Simulation summary

Formula & Symmetry & Method & Remark & Result \\
\hline
magnesium cadmium gallium oxide MgCdGa4O8 & F-43m & MACE-MPA-0 (machine-learned potential) & - & cell volume V 635.5 Å³; number of formula units Z 4 \\
SrZrCo2 & P4/mmm & DFT (r2SCAN) & - & unit cell volume 78.73 Å³; number of atoms in the cell 4 \\
Ru2VSi & Fm-3m & MS2 & - & volume of the conventional unit cell (16 atoms) 204.8 Å³ \\
Mg8As4BrCl3 & R-3m & DFT (PBE) & - & volume of the unit cell (hexagonal axes) 1073 Å³; number of formula units Z 3 \\
Cd3Zn3S5Se & P3m1 & MACE-MPA-0 (machine-learned potential) & - & unit cell volume (Z = 1) 284.5 Å³ \\
La-Cu-Al-Ga compound LaCuAl2Ga & Fmm2 & hybrid DFT (HSE06) & - & unit cell volume (Z = 4) 388.7 Å³ \\
BaAl2Ti2O8 & P-3 & r2SCAN+D3(BJ) & - & cell volume V (13 atoms) 210.6 Å³; volume per atom 16.20 Å³ \\
FeTiTaO6 & P42nm & r2SCAN+U & - & unit-cell volume 196.2 Å³; number of atoms in the cell 18 \\
Sc-Ru-Pd compound Sc3RuPd2 & P4/mmm & DFT (r2SCAN) & - & unit-cell volume 104.3 Å³; number of atoms in the cell 6 \\
As2OSeS & P1 & DFT (r2SCAN) & doubtful: the cells may differ in a second way, such as a distortion that only some of them made, so their differences needn't come from the stated change & conventional cell volume 230.4 Å³; number of atoms in the cell 10; volume per atom 23.04 Å³ \\
Ga4AlP2BiSb2 & Cm & DFT (r2SCAN) & - & cell volume V 512.5 Å³; number of atoms in the cell 20 \\
Ga3AlP2N2 & P3m1 & PET-MAD-S 1.6 (machine-learned potential) & - & unit cell volume 124.7 Å³; number of atoms in the cell 8 \\
strontium bismuth telluride Sr5Bi2Te2 & R-3m & r2SCAN+rVV10 & - & cell volume (hexagonal axes) 1070 Å³; number of atoms in the cell 27; volume per atom 39.63 Å³ \\
W4AlC & I422 & MS-PBEl & - & cell volume (Z = 2) 160.9 Å³; volume per atom 13.40 Å³ \\
Na23Ag(CN2)12 & Cm & DFT (r2SCAN) & - & unit-cell volume (120 atoms) 1535 Å³ \\
hafnium zirconium arsenide HfZr5As8 & I-4 & PET-OMAD-S (machine-learned potential) & - & unit cell volume 528.1 Å³; number of formula units Z 2 \\
Ta-Ru-In compound TaRu2In & Fm-3m & SOGGA11 & - & volume of the unit cell (Z = 4) 261.1 Å³ \\
PdScTe3 & Cm & r2SCAN+rVV10 & - & cell volume (150 atoms) 3982 Å³ \\
magnesium mercury oxide MgHg3O4 & C2 & r2SCAN+rVV10 & - & unit cell volume 225.6 Å³; number of formula units Z 2; volume per atom 14.10 Å³ \\
lithium titanium oxide LiTiO2 & Imma & DFT (r2SCAN) & - & cell volume V 278.4 Å³; number of atoms in the cell 32 \\
Ca-Ta-Al compound CaTa2Al4 & I4/mmm & DFT (r2SCAN) & - & unit cell volume (14 atoms) 261.2 Å³ \\
Mn-Fe-Cd compound MnFe2Cd & P4/mmm & DFT (PBEsol) & - & conventional cell volume 54.81 Å³; number of atoms in the cell 4; volume per atom 13.70 Å³ \\
Hf-Ni-Ag compound HfNiAg & I4mm & BEEF-vdW & - & unit cell volume (Z = 2) 100.8 Å³; volume per atom 16.79 Å³ \\
lanthanum silver aluminum silicide LaAgAlSi2 & I4mm & PET-OMat-S (machine-learned potential) & - & conventional cell volume (10 atoms) 202.9 Å³ \\
strontium calcium cadmium selenide SrCa4CdSe6 & C2/m & HISS+SOC & - & cell volume 632.8 Å³; number of atoms in the cell 24 \\
CaGaP2O8 & C2/m & DFT (r2SCAN) & - & unit cell volume (Z = 2) 286.9 Å³; volume per atom 11.95 Å³ \\
SnPbSi4C5Ge & Cm & PET-OMat-S (machine-learned potential) & - & unit cell volume 337.4 Å³; number of atoms in the cell 24; volume per atom 14.06 Å³ \\
rubidium sodium bismuth arsenide Rb4Na2BiAs & C2/m & DFT (r2SCAN) & - & unit-cell volume (32 atoms) 1271 Å³ \\
gallium aluminum arsenide Ga3AlAs4 & P3m1 & GFN1-xTB (tight binding) & - & volume of the conventional unit cell (8 atoms) 187.3 Å³ \\
BaScCl5 & C2/c & DFT (r2SCAN) & - & cell volume 681.2 Å³; number of formula units Z 4 \\
MgCdHg4Zn2Te8 & Cm & DFT (PBEsol) & - & volume of the conventional unit cell (32 atoms) 1048 Å³ \\
AcLaTl2Te3Se & C2/m & PET-OMat-S (machine-learned potential) & - & volume of the conventional unit cell (Z = 4) 1235 Å³ \\